Sc4PTe2S (space group P2/m) by r2SCAN => elastic stiffness constant C11 152 GPa, elastic stiffness constant C12 40.1 GPa, elastic stiffness constant C13 52.8 GPa, elastic stiffness constant C22 154 GPa, elastic stiffness constant C23 53.6 GPa, elastic stiffness constant C33 149 GPa
BiAuIn4Se8 (space group R3m) by r2SCAN+rVV10 => elastic stiffness constant C11 87.4 GPa, elastic stiffness constant C12 50.4 GPa, elastic stiffness constant C13 50.2 GPa, elastic stiffness constant C33 90.7 GPa, elastic stiffness constant C44 12.4 GPa, elastic stiffness constant C14 8.6 GPa
Y(SeO3)F (space group P-1) by r2SCAN => elastic stiffness constant C24 -15.1 GPa, elastic stiffness constant C25 -2.2 GPa, elastic stiffness constant C26 -20.3 GPa, elastic stiffness constant C34 -21.7 GPa, elastic stiffness constant C35 -20.0 GPa, elastic stiffness constant C36 -0.8 GPa
Na2Mg2RuH8 (space group Pbam) by r2SCAN => elastic stiffness constant C44 41.1 GPa, elastic stiffness constant C55 24.8 GPa, elastic stiffness constant C66 25.4 GPa
Pd4Cu5Ge (space group P-1) by r2SCAN => elastic stiffness constant C24 -7.1 GPa, elastic stiffness constant C25 7.7 GPa, elastic stiffness constant C26 10.1 GPa, elastic stiffness constant C34 -10.5 GPa, elastic stiffness constant C35 -24.1 GPa, elastic stiffness constant C36 5.4 GPa
CuZnRhF6 (space group P42nm) by r2SCAN => elastic stiffness constant C11 118 GPa, elastic stiffness constant C12 99.5 GPa, elastic stiffness constant C13 101 GPa, elastic stiffness constant C33 180 GPa, elastic stiffness constant C44 23.8 GPa, elastic stiffness constant C66 65.7 GPa
TbPtGe2 (space group Immm) by r2SCAN => elastic stiffness constant C44 73.7 GPa, elastic stiffness constant C55 41.7 GPa, elastic stiffness constant C66 59.6 GPa
ScTi2Cu4 (space group I4/mmm) by r2SCAN => elastic stiffness constant C11 170 GPa, elastic stiffness constant C12 118 GPa, elastic stiffness constant C13 103 GPa, elastic stiffness constant C33 191 GPa, elastic stiffness constant C44 72.7 GPa, elastic stiffness constant C66 101 GPa
Ba3Ge2B6O16 (space group P-1) by r2SCAN => elastic stiffness constant C44 38.4 GPa, elastic stiffness constant C55 60.7 GPa, elastic stiffness constant C66 31.7 GPa, elastic stiffness constant C14 -3.9 GPa, elastic stiffness constant C15 2.7 GPa, elastic stiffness constant C16 -1.1 GPa
IrPd (space group Pmmn) by r2SCAN => elastic stiffness constant C11 464 GPa, elastic stiffness constant C12 232 GPa, elastic stiffness constant C13 150 GPa, elastic stiffness constant C22 403 GPa, elastic stiffness constant C23 195 GPa, elastic stiffness constant C33 393 GPa
B33 ZrNi (space group Cmcm) by r2SCAN => elastic stiffness constant C44 91.0 GPa, elastic stiffness constant C55 70.1 GPa, elastic stiffness constant C66 8.4 GPa
Ba4Rh2In3 (space group C2/m) by r2SCAN => elastic stiffness constant C46 -10.7 GPa